Calculated properties

BaIn₂Se₂S₂ (space group Cccm, orthorhombic), temperature: 300 K by r²SCAN+rVV10 → frequency below which heat is carried in 100 nm grains (50%) 39 cm-1, frequency below which heat is carried in 100 nm grains (90%) 112 cm-1
BaZrN2 (space group P4/nmm), at 600 K by r2SCAN → frequency below which heat is carried in 100 nm grains (50%) 127 cm-1, frequency below which heat is carried in 100 nm grains (90%) 519 cm-1
Zn₃BeSe₄ (space group P4̄3m, cubic), temperature: 300 K by r2SCAN → frequency below which heat is carried in 100 nm grains (50%) 64 cm-1, frequency below which heat is carried in 100 nm grains (90%) 137 cm-1
ZnPdScO₄ (space group C2/c, monoclinic), temperature: 300 K by r2SCAN → frequency below which heat is carried in 100 nm grains (50%) 88 cm-1, frequency below which heat is carried in 100 nm grains (90%) 218 cm-1
BaMgMnS3 (space group Cmcm), at 300 K by r2SCAN → frequency below which heat is carried in 100 nm grains (50%) 72 cm-1, frequency below which heat is carried in 100 nm grains (90%) 196 cm-1
Cs₂Al₂Sb₂O₇ (space group P3̄m1, trigonal), temperature: 300 K by r2SCAN → frequency below which heat is carried in 100 nm grains (50%) 60 cm-1, frequency below which heat is carried in 100 nm grains (90%) 239 cm-1
LaMnN2 (space group Pmmn), at 300 K by r2SCAN → frequency below which heat is carried in 100 nm grains (50%) 114 cm-1, frequency below which heat is carried in 100 nm grains (90%) 351 cm-1
Ca₃As₂P (space group P6̄2m, hexagonal), temperature: 300 K by r²SCAN+rVV10 → frequency below which heat is carried in 100 nm grains (50%) 76 cm-1, frequency below which heat is carried in 100 nm grains (90%) 183 cm-1
PrBS₃ (space group Pna2₁, orthorhombic), temperature: 300 K by r2SCAN → frequency below which heat is carried in 100 nm grains (50%) 47 cm-1, frequency below which heat is carried in 100 nm grains (90%) 122 cm-1
alpha-Li₃BO₃, temperature: 600 K by r2SCAN → frequency below which heat is carried in 100 nm grains (50%) 101 cm-1, frequency below which heat is carried in 100 nm grains (90%) 273 cm-1
AlGeTe3 (space group P-31m), at 600 K by r²SCAN+rVV10 → frequency below which heat is carried in 100 nm grains (50%) 41 cm-1, frequency below which heat is carried in 100 nm grains (90%) 78 cm-1
LiNbO3-type FeScO3 (space group R3c), at 600 K by r²SCAN+U → frequency below which heat is carried in 100 nm grains (50%) 114 cm-1, frequency below which heat is carried in 100 nm grains (90%) 276 cm-1
BaLaZnNbO₆ (space group P1, triclinic), temperature: 300 K by r2SCAN → frequency below which heat is carried in 100 nm grains (50%) 62 cm-1, frequency below which heat is carried in 100 nm grains (90%) 299 cm-1
β-LiFePO₄, temperature: 600 K by r²SCAN+U → frequency below which heat is carried in 100 nm grains (50%) 104 cm-1, frequency below which heat is carried in 100 nm grains (90%) 278 cm-1
CaMg₂ZnF₈ (space group Cmmm, orthorhombic), temperature: 600 K by r2SCAN → frequency below which heat is carried in 100 nm grains (50%) 99 cm-1, frequency below which heat is carried in 100 nm grains (90%) 285 cm-1
CuPtF₆ (space group Cc, monoclinic), temperature: 300 K by r2SCAN → frequency below which heat is carried in 100 nm grains (50%) 61 cm-1, frequency below which heat is carried in 100 nm grains (90%) 173 cm-1
La₂YScS₆ (space group P2₁/c, monoclinic), temperature: 600 K by r2SCAN → frequency below which heat is carried in 100 nm grains (50%) 50 cm-1, frequency below which heat is carried in 100 nm grains (90%) 184 cm-1
FeS₂O₆ (space group P1̄, triclinic), temperature: 300 K by r²SCAN+U → frequency below which heat is carried in 100 nm grains (50%) 51 cm-1, frequency below which heat is carried in 100 nm grains (90%) 150 cm-1
BaPdWO₆ (space group P312, trigonal), temperature: 600 K by r2SCAN → frequency below which heat is carried in 100 nm grains (50%) 57 cm-1, frequency below which heat is carried in 100 nm grains (90%) 236 cm-1
Na₂Ca₃Si₃O₁₀ (space group C2/c, monoclinic), temperature: 600 K by r2SCAN → frequency below which heat is carried in 100 nm grains (50%) 74 cm-1, frequency below which heat is carried in 100 nm grains (90%) 282 cm-1
MoSeCl₃ (space group C2/c, monoclinic), temperature: 300 K by r²SCAN+U+rVV10 → frequency below which heat is carried in 100 nm grains (50%) 29 cm-1, frequency below which heat is carried in 100 nm grains (90%) 98 cm-1
K₂CoSe₂ (space group Ibam, orthorhombic), temperature: 300 K by r²SCAN+rVV10 → frequency below which heat is carried in 100 nm grains (50%) 40 cm-1, frequency below which heat is carried in 100 nm grains (90%) 96 cm-1
BeIn₂Se₄ (space group I4̄2m, tetragonal), temperature: 300 K by r²SCAN+rVV10 → frequency below which heat is carried in 100 nm grains (50%) 46 cm-1, frequency below which heat is carried in 100 nm grains (90%) 84 cm-1
CoSc2TiO6 (space group R3), at 300 K by r²SCAN+U → frequency below which heat is carried in 100 nm grains (50%) 100 cm-1, frequency below which heat is carried in 100 nm grains (90%) 225 cm-1
Gd3NiAlS7 (space group P63), at 300 K by r2SCAN → frequency below which heat is carried in 100 nm grains (50%) 44 cm-1, frequency below which heat is carried in 100 nm grains (90%) 111 cm-1
Li₂SrSiO₄ (space group P3₁21, trigonal), temperature: 600 K by r2SCAN → frequency below which heat is carried in 100 nm grains (50%) 74 cm-1, frequency below which heat is carried in 100 nm grains (90%) 248 cm-1
AlCrSe₃ (space group Pnma, orthorhombic), temperature: 300 K by r2SCAN → frequency below which heat is carried in 100 nm grains (50%) 68 cm-1, frequency below which heat is carried in 100 nm grains (90%) 119 cm-1
SrAl12O19 (space group P63mc), at 600 K by r2SCAN → frequency below which heat is carried in 100 nm grains (50%) 156 cm-1, frequency below which heat is carried in 100 nm grains (90%) 445 cm-1
orthorhombic YFeO₃, temperature: 300 K by r²SCAN+U → frequency below which heat is carried in 100 nm grains (50%) 91 cm-1, frequency below which heat is carried in 100 nm grains (90%) 311 cm-1
ZnSnAs₂ (space group R3m, rhombohedral), temperature: 600 K by r²SCAN+rVV10 → frequency below which heat is carried in 100 nm grains (50%) 54 cm-1, frequency below which heat is carried in 100 nm grains (90%) 101 cm-1